Simulation summary

Zr₂GeC (R3m) / HSE06 hybrid DFT / lowest zone-center optical phonon frequency (negative if imaginary) 100.8 1/cm
SbS₂ (C2/m), (001)-plane biaxial strain: +1.5% / r2SCAN+D3(BJ) (remark: doubtful) / hole effective mass (harmonic mean over directions) 0.498 m_0
KNa₃Cu₂As₂ (Pm) / r2SCAN + SOC / r2SCAN band gap with spin-orbit coupling 0.81 eV
CaLa₂Sb₂ (P4/mbm) / r2SCAN+rVV10, for the best-conducting or the mean polarisation (remark: above a zero of ε1 at 0.35 eV that is too damped to count) / energy ħω_pl of the lowest plasma resonance (highest-conductivity or mean polarisation) 13.12 eV
BaAgSF (P4/nmm), nickel atom occupying a silver lattice site, at the chemical potential limit most favorable to the defect / r2SCAN with HSE06 band edges (remark: further charges may be stable) / formation energy at the VBM for charge state +1 -0.48 eV / formation energy at the VBM for charge state 0 0.76 eV / formation energy at the VBM for charge state -1 2.81 eV
La2In8Al (P4/mmm) / r2SCAN meta-GGA / C11 83.0 GPa / C12 32.6 GPa / C13 41.1 GPa / C33 81.5 GPa / C44 26.5 GPa / C66 24.1 GPa
Zn₂C (Fm-3m) / r2SCAN meta-GGA / polycrystalline longitudinal sound velocity 6.105 km s⁻¹ / v_t (polycrystal) 3.485 km s⁻¹ / Debye temperature (elastic) 512.8 K
1:2 ordered perovskite Ba₃MgTa₂O₉, nitrogen atom occupying an oxygen lattice site, on the 3e position, fractional coordinates 0.5, 0, 0 / r2SCAN with HSE06 band edges / ZPL energy for electron capture by the 0 charge state 2.99 eV / reorganisation energy λ for electron capture by a centre of charge 0 1.20 eV / average phonon energy ⟨ħω⟩ for electron trapping at a defect of charge 0 52 meV / lower bound to the Huang-Rhys S factor for electron capture at a centre in charge state 0 22.9 / peak emission energy E_em for electron capture at charge 0 (if radiative) 1.79 eV
LiTmSiO4 (Pnma) / r2SCAN meta-GGA (remark: 4f levels left out) / distance to the convex hull 9 meV per atom / mass per unit volume 5.48 g/cm³
Ru₂RhAl₃ (Cmmm) / r2SCAN meta-GGA / absorption cross section per unit volume of a small sphere in water from 400 to 700 nm 21 μm²/μm³ / absorption cross section per unit volume of a small sphere in water from 700 to 1350 nm 9.3 μm²/μm³
NaSrHgBi (F-43m), (001)-plane biaxial strain: -4.5% / DFT (PBEsol) / E_strain 25.16 meV per atom / mean in-plane stress σ_∥ (positive = tensile) -3.051 GPa
Y2Rh2Cu (C2/c) / r2SCAN meta-GGA / CIELAB lightness 78 / color coordinate a* 0.00 / b* value 1 / C*_ab 1
β-Si₃N₄ (P6₃/m) / r2SCAN meta-GGA / modulus of rigidity 131 GPa / elastic modulus 336 GPa / Poisson's coefficient ν 0.28 / mass per unit volume 3.20 g/cm³ / incompressibility K 255 GPa / A^U 0.37 [expt.: shear modulus = 123 GPa (β), Young's modulus = 290 GPa (hot-pressed engineering ceramic), Poisson's ratio = 0.27 (ceramic, hot-pressed, density 3.31 g/cm3), density = 3.2 g/cm³ (β), bulk modulus = 220 GPa (β, ceramic, isotropic polycrystal)]
SrOsF₆ (P-1) / r2SCAN meta-GGA / calculated E_g (direct) 0.86 eV / calculated band-gap energy (incl. SOC) 0.88 eV
HfFeNiSi₂ (I-4m2) / HSE06 hybrid DFT / volume per atom 13.1 Å³/atom
TiWMn (I4mm) / r2SCAN meta-GGA / NN W–Mn separation 2.55 Å / NN Ti–Mn separation 2.61 Å
YMn4In4Al4 (I4/mmm) / phonons alone in PBEsol, with the spins held in order, at 300 K (remark: relaxed again to a volume 8% smaller than its try's) / electron mean free path due to electron-phonon scattering at room temperature 7.5 nm / resistivity due to electron-phonon scattering at room temperature 35.01 μΩ cm
MgS₂ (Pa-3) / r2SCAN + SOC / valence-band spin-splitting energy 0.00 meV / valence-band linear Rashba/Dresselhaus spin-splitting coefficient 0.00 eV Å / SOC-induced conduction-band spin splitting 0.00 meV / conduction-band spin-splitting coefficient α 0.00 eV Å
Tl₂CuNbS₄ (Fddd) / r2SCAN+rVV10 / distance to the convex hull 7 meV per atom / atomisation energy per atom 4.24 eV per atom / mass per unit volume 5.68 g/cm³ / formation energy E_f calculated with spin–orbit coupling (SOC) -0.706 eV per atom
ScGaAl (P6₃/mmc) / r2SCAN meta-GGA / formation energy -0.57 eV per atom
La₂NiPt₃As₄ (P-4m2) / HSE06 hybrid DFT / calculated energy band gap 0.00 eV
HgZn₂Te₃ (Imm2) / PET-OMAD-S+D3(BJ) (machine-learned potential) / lowest zone-center optical phonon frequency (negative if imaginary) 26.51 1/cm
Na₄CdU₃N₈ (R-3m), magnesium atom occupying a sodium lattice site, 3a site at (0, 0, 0) / HSE06 hybrid DFT (remark: further charges may be stable) / E(0/+1) - E_VBM 1.31 eV / E_CBM - E(0/+1) 0.96 eV
C₁₂H₄B₂Br₂Cl₄ (C2/c) / r2SCAN+rVV10 / EFG tensor eigenvalue V_zz for B 3.58 ×10²¹ V/m² / EFG asymmetry (B) 0.86 / B quadrupolar coupling magnitude 3.52 MHz / highest nuclear quadrupole resonance frequency of boron 1.96 MHz / EFG tensor eigenvalue V_zz for Br 39.2 ×10²¹ V/m² / EFG asymmetry (Br) 0.60
AgCl3 (R-3m) / GW (G₀W₀@HSE06) / calculated E_g^dir 2.764 eV
CuSn2 (Pnma), (100) surface, 8.0 Å film / HSE06 hybrid DFT / calculated energy band gap 0.00 eV
HfTaB₂ (Pmmn) / r2SCAN meta-GGA / modulus of rigidity 182 GPa / elastic modulus 435 GPa
silicon carbide (111)A [F-43m]/beryllium carbide (111) interface, fit 2 / r2SCAN+rVV10 with HSE06 band edges / valence band discontinuity ΔE_v (positive if higher in the film) -0.367 eV / conduction band discontinuity ΔE_c (positive if higher in the film) -0.0519 eV
Cu2Ti3O8 (C2/m) / HSE06 hybrid DFT / calculated E_g (direct) 3.74 eV
NiCr₂S₄ (C2/m) / r2SCANh / r2SCANh band gap 1.40 eV / offset of the lowest direct bandgap above the fundamental bandgap with the r2SCANh hybrid functional 0.13 eV
PNTe (Cmcm) / r2SCAN+rVV10 / mass per unit volume 3.90 g/cm³ / E_hull (compound itself excluded from the hull) 322 meV per atom / atomisation energy per atom 3.54 eV per atom
Zr₅Sn₃ (P6₃/mcm) / r2SCAN meta-GGA / modulus of rigidity 59 GPa / elastic modulus 151 GPa